Calculated properties

r2SCAN predicts that ZnCa2O3 (space group Cmc21, no. 36) (remark: signs depend on the cell's orientation) has an electronic term of the EO tensor element r33 of -1.33 pm/V, an electronic term of the EO tensor element r13 of -0.08 pm/V, an electronic term of the EO tensor element r51 of -0.08 pm/V, an electronic term of the EO tensor element r23 of -0.03 pm/V and an electronic term of the EO tensor element r42 of -0.03 pm/V.

r2SCAN gives niobium iron antimonide half-Heusler (remark: signs depend on the cell's orientation) an electronic term of the EO tensor element r41 of -1.03 pm/V.